First-principles data

TlLaTiO₄ (No. 129) / r2SCAN+rVV10 / net moment per formula unit 0.00 μB